Calculated properties

r²SCAN gives Nb2RuPd [P4/mmm] an electrons per atom (filled shells, Nb 4d) of 4.1, a band centre from the Fermi level (filled shells, Nb 4d) of -2.34 eV, an electrons per atom (filled shells, Ru 4d) of 7.3, a band centre from the Fermi level (filled shells, Ru 4d) of -2.44 eV, an electrons per atom (filled shells, Pd 4d) of 9.1 and a band centre from the Fermi level (filled shells, Pd 4d) of -3.92 eV.

r2SCAN+rVV10 gives trigonal Hg3UF6 [P-31m] a spin polarisation of current of 0.0 %.

r2SCAN+rVV10 gives monoclinic AsTeSe3 [P21/m] an elastic constant (C11) of 58.9 GPa, an elastic constant (C12) of 22.0 GPa, an elastic constant (C13) of 12.0 GPa, an elastic constant (C22) of 101 GPa, an elastic constant (C23) of 20.9 GPa and an elastic constant (C33) of 39.6 GPa.

vdW-DF2 predicts that a neutral B interstitial (B_i) in monoclinic Sr2Pd2Zn3 [C2/m] (28-atom cell) has a density of states within about 0.4 eV of the Fermi level of 0.446 states/eV per atom.

r2SCAN+U gives LaFeGe2O7 [P21/c] a net magnetic moment of 0.0 μB per atom.

r²SCAN gives Ag2OF [Imma] a states at the Fermi level of 0.069 per eV per atom.

r2SCAN+rVV10 predicts that 1L-MoxW1−xS2 (x = 0.5)/1L-PtTe2 has a binding energy of 15.94 meV/Å², a spacing of 3.569 Å and an interface dipole of 0.089 eV.

r2SCAN+rVV10 gives orthorhombic Cs3Li2Br5 [Imm2] a mean electron effective mass of 0.34 electron masses.

HSE06 gives a random alloy of Mo0.881Cr0.119Si2 [P6222] a theoretical band gap of 0.7 eV.

r²SCAN gives tetragonal Co5Ir [P4/mmm] a net magnetic moment of 1.7 μB per atom.

r2SCAN+rVV10 predicts that monoclinic Cs2Rb3LiI6 [C2/m] has a mean Bader charge (Cs) of 0.80 e, a mean Bader charge (Rb) of 0.82 e, a mean Bader charge (Li) of 0.93 e and a mean Bader charge (I) of -0.83 e.

r2SCAN+rVV10 shifted to the HSE06 gap gives Mg2CdBr6 [P-31m] an onset of direct absorption at 1 per μm of 4.83 eV, a theoretical onset above band gap of 0.17 eV, an onset of direct absorption at 10 per μm of 5.30 eV, a direct absorption at 589 nm of 0.00 per μm and an efficiency of an ideal solar cell 0.5 μm thick by direct absorption of 0.0 %.

r²SCAN predicts that the 193Ir Mössbauer spectrum of ScIrPtZn [Pmmm] has an isomer shift against Ir metal (Ir) of -0.02 mm/s.

r²SCAN predicts that orthorhombic PrAuAl [Pnma] has a shear modulus of 34.8 GPa, a Young's modulus of 91.9 GPa, a Poisson ratio of 0.32, a density of 8.94 g/cm³, a hydrostatic bulk modulus of 84.1 GPa and a universal anisotropy index of 0.76.

r²SCAN gives hexagonal RbV3O6(SeO3)2 [P63] a formation energy of -1.9 eV per atom.

r²SCAN predicts that monoclinic K2TcBr2F4 [C2/m] has an energy above hull of 50 meV/atom, a cohesive energy of 3.86 eV/atom and a density of 3.55 g/cm³.

r²SCAN gives triclinic LiSrP3O9 [P-1] a mean electron effective mass of 0.54 electron masses.

r2SCAN+rVV10 predicts that a (2-1-13) slab of rhombohedral BAsO3 [R3] has a surface energy of 0.1 J/m².

r2SCAN + SOC gives trigonal Ba2CaO3 [P-3m1] a valence spin splitting of 0.00 meV, a valence spin splitting coefficient α of 0.00 eV Å, a conduction spin splitting of 0.00 meV and a conduction spin splitting coefficient α of 0.00 eV Å.

PBEsol gives tetragonal Mg3Zn2Se5 [I-4m2] (remark: without LO-TO splitting) a highest zone-center phonon frequency of 338 cm⁻¹.

r2SCAN + SOC predicts that rhombohedral BaZnCr2O8 [R-3] has a r2SCAN gap with the coupling of 2.91 eV.

r2SCAN+rVV10 and r2SCAN gives monoclinic indium sulphide (In2S3) [Cc] (remark: signs depend on the cell's orientation) a piezoelectric strain coefficient (d11) of -7.3 pC/N, a piezoelectric strain coefficient (d12) of 7.6 pC/N, a piezoelectric strain coefficient (d13) of 0.7 pC/N, a piezoelectric strain coefficient (d15) of -6.8 pC/N, a piezoelectric strain coefficient (d24) of 3.0 pC/N and a piezoelectric strain coefficient (d26) of 17.2 pC/N.

r2SCAN + SOC predicts that tr6-calcium digermanide (remark: The undoped crystal's own electrons and holes change the coefficient by 10 μV/K or more up to 10²⁰ per cm³ at 300 K, up to 10²⁰ at 600 K and up to 10²⁰ at 900 K, and the second set's often at heavier doping and lower temperature too. Those values, of which some even have their sign reversed, hang on the overlap, and on giving electrons and holes the same relaxation time. r2SCAN can close a real gap. HSE06 gives these bands no gap) has a undoped conductivity over relaxation time (a, 300 K) of 47 ×10¹⁸ per Ω m s, a undoped conductivity over relaxation time (a, 600 K) of 49 ×10¹⁸ per Ω m s, a undoped conductivity over relaxation time (a, 900 K) of 53 ×10¹⁸ per Ω m s, a undoped conductivity over relaxation time (c, 300 K) of 37 ×10¹⁸ per Ω m s, a undoped conductivity over relaxation time (c, 600 K) of 38 ×10¹⁸ per Ω m s and a undoped conductivity over relaxation time (c, 900 K) of 42 ×10¹⁸ per Ω m s.

r2SCAN+U gives monoclinic KMnF4·H2O [C2/c] a nearest neighbours (O–H) of 0.98 Å, a nearest neighbours (H–F) of 1.69 Å, a nearest neighbours (Mn–F) of 1.80 Å and a nearest neighbours (K–F) of 2.67 Å.